According to r²SCAN+rVV10, 1T-TiSe2 (space group P-3m1) has a width of hyperbolic range of 0.01 eV and a mean interband ε2 from 800 to 2500 nm of 15.

According to r2SCAN meta-GGA, In2 La2 Sc1 (space group #127) has a largest spin moment within a sphere of 0.18 μB and a best other order less best altermagnet of -16 meV per magnetic atom.

According to mTASK, H6 Rb2 Si1 (space group #225) (ε_biax = -1% in the (111) plane) has a hole mass (harmonic mean over directions) of 2.705 m_e.

At the r2SCAN meta-GGA level, the Al1 Cr4 (110) surface (space group #87) (9.0 Å thick film) shows a density of states within about 0.2 eV of the Fermi level of 0.641 states/eV per atom.

At the Boltzmann equation in r²SCAN+U level, CmVO4 (space group #88) (remark: without scattering by spins) shows a ratio of the best direction's lattice thermal conductivity to the worst's at 300 K by the Boltzmann equation in r2SCAN+U of 1.25, a lattice thermal conductivity in its worst direction at 300 K by the Boltzmann equation in r2SCAN+U of 5.04 W/(m K) and a mean lattice thermal conductivity in r2SCAN+U at 300 K of 5.89 W/(m K).

At the HSE06 hybrid DFT level, B2 Ga1 N1 P2 (space group #156) shows a bulk modulus of 174 GPa.

At the r2SCAN meta-GGA level, B1 Mo4 (space group #125) shows a theoretical band gap of 0.0 eV.

At the r2SCAN meta-GGA level, Ga3 O14 Sb1 Si2 Sr3 (space group #150) shows a distance to the next valence band of 0.00 eV.